{"formula": "Bi2In3Mg8", "sg": "Cmmm, No. 65", "xc": "DFT (r2SCAN)", "E_above_hull [meV atom⁻¹]": 79, "cohesive energy per atom [eV atom⁻¹]": 2.08, "density of states at the Fermi level [per eV per atom]": 0.32, "bare electronic specific heat coefficient γ [mJ/(mol K²)]": 9.8, "ρ_calc [g/cm³]": 4.63, "formation energy with SOC [eV atom⁻¹]": -0.115}
{"formula": "WTa3S8", "sg": "Imm2, No. 44", "xc": "r2SCAN+rVV10", "E_above_hull [meV atom⁻¹]": 7, "density of states at the Fermi level [per eV per atom]": 0.21, "bare electronic specific heat coefficient γ [mJ/(mol K²)]": 6.0, "ρ_calc [g/cm³]": 7.13, "formation energy with SOC [eV atom⁻¹]": -1.121}
{"formula": "Pt3Mo", "sg": "I4/mmm, No. 139", "xc": "PBEsol+DMFT", "Sommerfeld constant [mJ/(mol K²)]": 8.088}
{"formula": "InGaAl2P4", "sg": "P-4m2", "xc": "DFT (r2SCAN)", "lowest zone-center optical phonon frequency (negative if imaginary) [cm^-1]": 75.80, "αV/3 (300 K) [ppm/K]": 4.137, "thermodynamic Grüneisen parameter γth at room temperature": 0.642, "CP(T = 300 K) [J/(mol K)]": 171.04, "entropy S at T = 298.15 K [J/(mol K)]": 194.80}
{"formula": "WZn3O6", "sg": "R3, No. 146", "xc": "PET-MAD, harmonic, at constant volume, on a structure that the potential relaxed and DFT didn't", "harmonic vibrational heat capacity at T = 298 K using a machine-learning force field (MLFF) [J/(mol K)]": 196}
{"formula": "Ag12Ba2Sb7", "sg": "P-3, No. 147", "xc": "DFT (r2SCAN)", "E_above_hull [meV atom⁻¹]": 60, "cohesive energy per atom [eV atom⁻¹]": 2.90, "density of states at the Fermi level [per eV per atom]": 0.34, "bare electronic specific heat coefficient γ [mJ/(mol K²)]": 16.8, "ρ_calc [g/cm³]": 8.02, "formation energy with SOC [eV atom⁻¹]": -0.218}
{"formula": "AgBaF6", "sg": "R-3m, No. 166", "xc": "DFT (r2SCAN)", "E_above_hull [meV atom⁻¹]": 11, "cohesive energy per atom [eV atom⁻¹]": 3.51, "density of states at the Fermi level [per eV per atom]": 0.40, "bare electronic specific heat coefficient γ [mJ/(mol K²)]": 7.52, "ρ_calc [g/cm³]": 5.04}
{"formula": "AlZn4", "sg": "R-3m, No. 166", "xc": "DFT (r2SCAN)", "E_above_hull [meV atom⁻¹]": 27, "cohesive energy per atom [eV atom⁻¹]": 1.87, "density of states at the Fermi level [per eV per atom]": 0.28, "bare electronic specific heat coefficient γ [mJ/(mol K²)]": 3.35, "ρ_calc [g/cm³]": 6.52}
{"formula": "ordered Sc3In0.75Al0.25", "sg": "P4/mmm, No. 123", "xc": "DFT (r2SCAN)", "E_above_hull [meV atom⁻¹]": 23, "cohesive energy per atom [eV atom⁻¹]": 4.03, "density of states at the Fermi level [per eV per atom]": 0.63, "bare electronic specific heat coefficient γ [mJ/(mol K²)]": 5.96, "ρ_calc [g/cm³]": 4.14}
{"formula": "NaRuO3", "sg": "C2/m", "xc": "PBEsol+DMFT", "Sommerfeld constant [mJ/(mol K²)]": 5.100}
{"formula": "Nd4Sb3", "sg": "I-43d, No. 220", "xc": "r2SCAN+rVV10", "isochoric heat capacity CV at T = 50 K [J/(mol K)]": 92.4, "isochoric heat capacity CV at T = 100 K [J/(mol K)]": 144.9, "isochoric heat capacity CV at T = 200 K [J/(mol K)]": 165.9, "isochoric heat capacity CV at T = 298 K [J/(mol K)]": 170.8, "isochoric heat capacity CV at T = 600 K [J/(mol K)]": 173.6, "isochoric heat capacity CV at T = 1000 K [J/(mol K)]": 174.3}
{"formula": "sodalite-type Li4Be3As3O12Cl", "xc": "DFT (r2SCAN)", "phonon contribution to the entropy (T = 50 K) [J/(mol K)]": 18, "phonon contribution to the entropy (T = 100 K) [J/(mol K)]": 74, "phonon contribution to the entropy (T = 200 K) [J/(mol K)]": 214, "phonon contribution to the entropy (T = 298 K) [J/(mol K)]": 345, "phonon contribution to the entropy (T = 600 K) [J/(mol K)]": 660, "phonon contribution to the entropy (T = 1000 K) [J/(mol K)]": 929}